* CoAlGe [Pnma, #62]: BEEF-vdW unit cell volume (12 atoms) 176.3 Å³, volume per atom 14.69 Å³
* Sr4PdCu3 [Pmm2]: r2SCAN unit cell volume (8 atoms) 224.5 Å³
* orthorhombic lanthanum indate: SCAN unit cell volume 279.6 Å³, number of atoms in the cell 20
* TiVO$_4$ [P$\bar{4}$2$_1$m, #113]: CHGNet 0.3.0 (machine-learned potential) unit cell volume (Z = 2) 126.1 Å³
* LaLuO$_3$ (lanthanum lutetium oxide) [P6$_3$/mmc, #194]: r2SCAN unit cell volume (10 atoms) 161.9 Å³, volume per atom 16.19 Å³
* RbP$_3$ [I4/mcm, #140]: r2SCAN+D3(BJ)-ATM unit cell volume (16 atoms) 521.9 Å³
* MoGa15Si8Te8 [C2]: r2SCAN+rVV10 unit cell volume 1631 Å³, number of atoms in the cell 64, volume per atom 25.49 Å³
* ScHfAu4Si2 [Amm2]: HSE06 unit cell volume 279.4 Å³, number of atoms in the cell 16
* GdRu$_2$Ge$_2$ [I4/mmm, #139]: r2SCAN unit cell volume 178.1 Å³, number of atoms in the cell 10
* ordered Hf$_{0.2}$Ti$_{0.8}$S$_2$ [P$\bar{3}$m1, #164]: r2SCAN+D3(BJ) unit cell volume (15 atoms) 295.2 Å³, volume per atom 19.68 Å³
* ordered Mg$_{0.25}$Hg$_{0.25}$Zn$_{0.5}$Te$_{0.75}$Se$_{0.25}$ [P1, #1]: PET-MAD-S 1.6+D3(BJ) (machine-learned potential) unit cell volume 233.3 Å³, number of atoms in the cell 8, volume per atom 29.16 Å³
* Pt$_2$PdSe$_6$ [P$\bar{3}$1m, #162]: r2SCAN+D3(BJ) unit cell volume 182.7 Å³, number of atoms in the cell 9